Computed values

r2SCAN gives C15 GdRh2 a states at the Fermi level of 0.48 per eV per atom.
r2SCAN predicts that La3Pt2Ga3 (P-62m, No. 189) has a states at the Fermi level of 0.69 per eV per atom.
r2SCAN predicts that LaYIr2B2N2 (P4mm, No. 99) has a states at the Fermi level of 0.21 per eV per atom.
r2SCAN gives Fe3Co (I4/mmm, No. 139) a states at the Fermi level of 0.35 per eV per atom.
r2SCAN predicts that Ta2Ga3Al4 (C2/m, No. 12) has a states at the Fermi level of 0.33 per eV per atom.
r2SCAN gives Cs2Pd3ScF12 (R-3m, No. 166) a states at the Fermi level of 0.014 per eV per atom.
r2SCAN predicts that Pt9InSb2 (P4/mmm, No. 123) has a states at the Fermi level of 0.34 per eV per atom.
r2SCAN gives RhPtAuIn (F-43m) a states at the Fermi level of 0.19 per eV per atom.
r2SCAN predicts that MgRh3Sn2 (Cmmm, No. 65) has a states at the Fermi level of 0.30 per eV per atom.
r2SCAN gives Gd3Al2 (P42/mnm) a states at the Fermi level of 0.52 per eV per atom.
r2SCAN predicts that Y2CoIr (Fm-3m) has a states at the Fermi level of 0.33 per eV per atom.
r2SCAN gives Hf2Pt9Au (P4/mmm, No. 123) a states at the Fermi level of 0.64 per eV per atom.